Sc5As4P (I4/m, tetragonal); DFT (r2SCAN); Re(ε) at 633 nm 8.5; Im(ε) at 633 nm 14
CaIr3Si2 (P6/mmm, hexagonal), Ir-193 Moessbauer spectrometry; DFT (r2SCAN); isomeric shift of iridium referred to Ir metal -0.14 mm/s